First-principles data

formula  space group  method  remark  total spin moment [μB per formula unit]
HoNiPb5  P2/m  DFT-r2SCAN  4f moments left out  0.00